Simulation summary

When calcium chloride iodide (No. 166) is calculated with r2SCAN+rVV10, the D_calc is 3.45 g/cm3, the ΔE vs. competing phases is 24 meV per atom and the atomization energy per atom is 3.96 eV/atom.
When BKO₄Si (No. 173) is calculated with DFT (PBE), the D_calc is 2.80 g/cm3, the ΔE vs. competing phases is 41 meV per atom and the atomization energy per atom is 5.94 eV/atom.
When VTaC₂ (vanadium tantalum carbide) (No. 187) is calculated with PET-OMat-S (machine-learned potential), the incompressibility is 231 GPa.
We ran r2SCAN+U on LiMn3O2(BO3) (Ama2) and found that its D_calc is 3.61 g/cm3 and its ΔE vs. competing phases is 65 meV per atom.